Simulation summary

Calculations on cesium hexachloroniobate(V) (CsNbCl6) in P6_3mc with r2SCAN+rVV10 yield a mass per unit volume of 2.81 g/cm^3, an E_hull (compound itself excluded from the hull) of 31 meV/atom and a cohesive energy of the solid of 3.75 eV atom⁻¹. With r2SCAN, we obtain for RuEu2H6 in Fm-3m a mass per unit volume of 6.55 g/cm^3, an E_hull (compound itself excluded from the hull) of -222 meV/atom and a cohesive energy of the solid of 3.42 eV atom⁻¹. With r2SCAN+U, we obtain for Fe3Li4O8 in P1 a mass per unit volume of 3.96 g/cm^3 and an E_hull (compound itself excluded from the hull) of 76 meV/atom. Calculations on VLiCs2F6 in P-3m1 with r2SCAN+U yield a mass per unit volume of 4.22 g/cm^3 and an E_hull (compound itself excluded from the hull) of 14 meV/atom. With r2SCAN+rVV10, we obtain for PbFe2Te4 in C2/m a mass per unit volume of 6.38 g/cm^3, an E_hull (compound itself excluded from the hull) of 133 meV/atom and a cohesive energy of the solid of 3.36 eV atom⁻¹. With r2SCAN, we obtain for Be4Co3As in R-3m a mass per unit volume of 6.38 g/cm^3, an E_hull (compound itself excluded from the hull) of 153 meV/atom, a cohesive energy of the solid of 4.10 eV atom⁻¹ and a total DOS at the Fermi energy of 0.33 per eV per atom. Calculations on CsTa(PO4)2 in R-3 with r2SCAN yield a mass per unit volume of 4.19 g/cm^3, an E_hull (compound itself excluded from the hull) of -21 meV/atom and a cohesive energy of the solid of 5.86 eV atom⁻¹. With r2SCAN, we obtain for Mn6Li5N6 in Pmm2 a mass per unit volume of 4.11 g/cm^3, an E_hull (compound itself excluded from the hull) of 87 meV/atom, a cohesive energy of the solid of 3.82 eV atom⁻¹ and a total DOS at the Fermi energy of 0.22 per eV per atom. With r2SCAN, we obtain for CoSc4C2O in Pmma a mass per unit volume of 4.13 g/cm^3, a cohesive energy of the solid of 6.06 eV atom⁻¹ and a total DOS at the Fermi energy of 0.23 per eV per atom. With r2SCAN, we obtain for Pd3CaH in Pm-3m a mass per unit volume of 8.51 g/cm^3, an E_hull (compound itself excluded from the hull) of 35 meV/atom, a cohesive energy of the solid of 3.86 eV atom⁻¹ and a total DOS at the Fermi energy of 0.26 per eV per atom. With r2SCAN+U, we obtain for Ba6Mo3O11 in Immm a mass per unit volume of 6.42 g/cm^3, an E_hull (compound itself excluded from the hull) of 36 meV/atom and a total DOS at the Fermi energy of 0.09 per eV per atom. With r2SCAN+rVV10, we obtain for Hf5Pt3B in P63/mcm a mass per unit volume of 15.86 g/cm^3, an E_hull (compound itself excluded from the hull) of 63 meV/atom, a cohesive energy of the solid of 7.40 eV atom⁻¹ and a total DOS at the Fermi energy of 0.71 per eV per atom. With PBEsol, we obtain for Be2CuPt in P4/mmm a mass per unit volume of 10.95 g/cm^3 and a total DOS at the Fermi energy of 0.31 per eV per atom. Measurements on Ba3Cr2O8 (R-3m) find a density of 5.25 g/cm³ (hexagonal, 298 K). Calculations on barium chromate(V) (Ba3Cr2O8) in R-3m with r2SCAN yield a mass per unit volume of 5.25 g/cm^3, an E_hull (compound itself excluded from the hull) of -35 meV/atom and a cohesive energy of the solid of 5.48 eV atom⁻¹. With r2SCAN, we obtain for Cs2ZnSiO4 in Cm a mass per unit volume of 5.14 g/cm^3, an E_hull (compound itself excluded from the hull) of 16 meV/atom and a cohesive energy of the solid of 4.64 eV atom⁻¹. With r2SCAN+rVV10, we obtain for AgSr2S2I2 in I4/mmm a mass per unit volume of 4.88 g/cm^3, an E_hull (compound itself excluded from the hull) of 31 meV/atom, a cohesive energy of the solid of 3.84 eV atom⁻¹ and a total DOS at the Fermi energy of 0.11 per eV per atom. With r2SCAN+rVV10, we obtain for VLi2S2 in P-3m1 a mass per unit volume of 2.82 g/cm^3, an E_hull (compound itself excluded from the hull) of 80 meV/atom and a cohesive energy of the solid of 4.23 eV atom⁻¹. Calculations on HfZrN2 in R-3m with r2SCAN yield a mass per unit volume of 10.44 g/cm^3, an E_hull (compound itself excluded from the hull) of 50 meV/atom, a cohesive energy of the solid of 7.33 eV atom⁻¹ and a total DOS at the Fermi energy of 0.31 per eV per atom. With r2SCAN, we obtain for BeSc2Si3 in P6/mmm a mass per unit volume of 3.23 g/cm^3, a cohesive energy of the solid of 4.89 eV atom⁻¹ and a total DOS at the Fermi energy of 0.18 per eV per atom. Calculations on Sn2Ni2La in P2_1/m (non-spin-polarized) with r2SCAN yield a mass per unit volume of 8.08 g/cm^3, a cohesive energy of the solid of 4.53 eV atom⁻¹ and a total DOS at the Fermi energy of 0.61 per eV per atom. With r2SCAN+U, we obtain for FeLiNa2F6 in P2_1/c a mass per unit volume of 3.33 g/cm^3. With PBE, we obtain for CdCo3N in Pm-3m a mass per unit volume of 8.87 g/cm^3, an E_hull (compound itself excluded from the hull) of 42 meV/atom, a cohesive energy of the solid of 4.18 eV atom⁻¹ and a total DOS at the Fermi energy of 0.80 per eV per atom. Calculations on U3Ca2K3S8 in R-3m with r2SCAN yield a mass per unit volume of 4.64 g/cm^3, an E_hull (compound itself excluded from the hull) of 33 meV/atom, a cohesive energy of the solid of 4.86 eV atom⁻¹ and a total DOS at the Fermi energy of 0.05 per eV per atom. Calculations on BaH3BO4 in P63 with r2SCAN+rVV10 yield a mass per unit volume of 3.90 g/cm^3 and a cohesive energy of the solid of 5.03 eV atom⁻¹. With r2SCAN, we obtain for Au2NaSb in Fm-3m a mass per unit volume of 11.02 g/cm^3, a cohesive energy of the solid of 2.80 eV atom⁻¹ and a total DOS at the Fermi energy of 0.265 per eV per atom. With r2SCAN, we obtain for FeMn3S4 in I-42m a mass per unit volume of 3.50 g/cm^3, an E_hull (compound itself excluded from the hull) of 21 meV/atom and a cohesive energy of the solid of 4.23 eV atom⁻¹. With r2SCAN, we obtain for HfZr4Sb4 in Cmcm a mass per unit volume of 8.60 g/cm^3, a cohesive energy of the solid of 5.08 eV atom⁻¹ and a total DOS at the Fermi energy of 0.73 per eV per atom. Experimentally, RhSn2 (CoGe2 type) has a density of 9.39 g/cm³ (low-temperature form). Calculations on RhSn2 in Cmce with r2SCAN yield a mass per unit volume of 9.19 g/cm^3, an E_hull (compound itself excluded from the hull) of -34 meV/atom, a cohesive energy of the solid of 4.39 eV atom⁻¹ and a total DOS at the Fermi energy of 0.29 per eV per atom. With r2SCAN+rVV10, we obtain for ThPt3Hg in I4/mmm (no spin) a mass per unit volume of 17.34 g/cm^3, a cohesive energy of the solid of 5.91 eV atom⁻¹ and a total DOS at the Fermi energy of 0.27 per eV per atom. Measurements on NaSbSe2 (β, NaCl type, high-temperature modification, Fm-3m) find a density of 4.73 g/cm³ (X-ray density). Calculations on NaSbSe2 in Pc with r2SCAN+rVV10 yield a mass per unit volume of 4.64 g/cm^3 and a cohesive energy of the solid of 3.07 eV atom⁻¹. With r2SCAN+rVV10, we obtain for NbCoTe2 in Cmce a mass per unit volume of 7.44 g/cm^3, an E_hull (compound itself excluded from the hull) of 78 meV/atom, a cohesive energy of the solid of 4.57 eV atom⁻¹ and a total DOS at the Fermi energy of 0.54 per eV per atom. With r2SCAN+rVV10, we obtain for TlCsI3 in Pm-3m a mass per unit volume of 5.16 g/cm^3, an E_hull (compound itself excluded from the hull) of 49 meV/atom, a cohesive energy of the solid of 2.48 eV atom⁻¹ and a total DOS at the Fermi energy of 0.27 per eV per atom.